According to r²SCAN, In7Ga2 in P-31m has an electrons per atom (filled shells, In 5s) of 1.2, a band centre from the Fermi level (filled shells, In 5s) of -4.89 eV, an electrons per atom (filled shells, In 5p) of 1.7, a band centre from the Fermi level (filled shells, In 5p) of -3.43 eV, an electrons per atom (filled shells, Ga 4s) of 1.3 and a band centre from the Fermi level (filled shells, Ga 4s) of -5.72 eV. According to r²SCAN+rVV10, C8H18MnN16O6 in #2 has an energy above hull of 234 meV/atom, a cohesive energy of 4.41 eV/atom and a density of 1.79 g/cm³.